{"compound": "HfTi₂Pd₄As₄", "space_group": "Pm, #6", "method": "r2SCAN", "plasma frequency [eV]": 0.81, "rms Fermi velocity [×10⁵ m/s]": 1.81, "resistivity times mean free path [×10⁻¹⁶ Ω m²]": 146, "lowest plasma frequency [eV]": 0.58, "highest plasma frequency [eV]": 0.96, "resistivity times mean free path along best axis [×10⁻¹⁶ Ω m²]": 94.3}
{"compound": "La₆As₂P₃Te", "space_group": "C2/m, #12", "method": "r²SCAN+rVV10", "plasma frequency [eV]": 2.69, "rms Fermi velocity [×10⁵ m/s]": 6.12, "resistivity times mean free path [×10⁻¹⁶ Ω m²]": 42.5, "lowest plasma frequency [eV]": 2.44, "highest plasma frequency [eV]": 2.90, "resistivity times mean free path along best axis [×10⁻¹⁶ Ω m²]": 37.2}
{"compound": "Heusler ScCu₂Ga", "space_group": "Fm3̄m, #225", "method": "r2SCAN", "plasma frequency [eV]": 5.12, "rms Fermi velocity [×10⁵ m/s]": 6.65, "resistivity times mean free path [×10⁻¹⁶ Ω m²]": 13.0}
{"compound": "RbMgSnTe₃", "space_group": "P2₁/m, #11", "method": "r²SCAN+rVV10", "plasma frequency [eV]": 1.88, "rms Fermi velocity [×10⁵ m/s]": 3.87, "resistivity times mean free path [×10⁻¹⁶ Ω m²]": 54.6, "lowest plasma frequency [eV]": 0.41, "highest plasma frequency [eV]": 3.10, "resistivity times mean free path along best axis [×10⁻¹⁶ Ω m²]": 20.0}
{"compound": "Ta2MnRu", "space_group": "P4/mmm", "method": "r2SCAN", "plasma frequency [eV]": 5.02, "rms Fermi velocity [×10⁵ m/s]": 4.57, "resistivity times mean free path [×10⁻¹⁶ Ω m²]": 10.1, "lowest plasma frequency [eV]": 4.95, "highest plasma frequency [eV]": 5.14, "resistivity times mean free path along best axis [×10⁻¹⁶ Ω m²]": 9.52}
{"compound": "KEu₂Cl₆", "space_group": "P3̄1m, #162", "method": "r²SCAN+rVV10", "plasma frequency [eV]": 0.23, "rms Fermi velocity [×10⁵ m/s]": 0.23, "resistivity times mean free path [×10⁻¹⁶ Ω m²]": 217, "lowest plasma frequency [eV]": 0.09, "highest plasma frequency [eV]": 0.28, "resistivity times mean free path along best axis [×10⁻¹⁶ Ω m²]": 154}
{"compound": "Ni12Pt3Al", "space_group": "P4/mmm", "method": "r2SCAN", "plasma frequency [eV]": 4.67, "rms Fermi velocity [×10⁵ m/s]": 2.97, "resistivity times mean free path [×10⁻¹⁶ Ω m²]": 9.59, "lowest plasma frequency [eV]": 4.10, "highest plasma frequency [eV]": 4.92, "resistivity times mean free path along best axis [×10⁻¹⁶ Ω m²]": 8.24}
{"compound": "Ta4Nb5Mo", "space_group": "P4/mmm", "method": "r2SCAN", "plasma frequency [eV]": 7.51, "rms Fermi velocity [×10⁵ m/s]": 5.70, "resistivity times mean free path [×10⁻¹⁶ Ω m²]": 5.30, "lowest plasma frequency [eV]": 6.33, "highest plasma frequency [eV]": 8.04, "resistivity times mean free path along best axis [×10⁻¹⁶ Ω m²]": 4.57}
{"compound": "HfCoRhAl", "space_group": "F-43m", "method": "r2SCAN", "plasma frequency [eV]": 3.55, "rms Fermi velocity [×10⁵ m/s]": 5.02, "resistivity times mean free path [×10⁻¹⁶ Ω m²]": 20.0}
{"compound": "Sc₆Rh₅Ge", "space_group": "Immm, #71", "method": "r2SCAN", "plasma frequency [eV]": 3.64, "rms Fermi velocity [×10⁵ m/s]": 4.86, "resistivity times mean free path [×10⁻¹⁶ Ω m²]": 19.4, "lowest plasma frequency [eV]": 3.43, "highest plasma frequency [eV]": 3.80, "resistivity times mean free path along best axis [×10⁻¹⁶ Ω m²]": 18.6}
{"compound": "La₂CoNi₃P₄", "space_group": "P4̄m2, #115", "method": "r2SCAN", "plasma frequency [eV]": 3.28, "rms Fermi velocity [×10⁵ m/s]": 4.93, "resistivity times mean free path [×10⁻¹⁶ Ω m²]": 24.5, "lowest plasma frequency [eV]": 2.45, "highest plasma frequency [eV]": 3.63, "resistivity times mean free path along best axis [×10⁻¹⁶ Ω m²]": 20.1}
{"compound": "Y₅Bi₄Te", "space_group": "I4/m, #87", "method": "r²SCAN+rVV10", "plasma frequency [eV]": 3.11, "rms Fermi velocity [×10⁵ m/s]": 7.08, "resistivity times mean free path [×10⁻¹⁶ Ω m²]": 36.5, "lowest plasma frequency [eV]": 3.08, "highest plasma frequency [eV]": 3.16, "resistivity times mean free path along best axis [×10⁻¹⁶ Ω m²]": 34.7}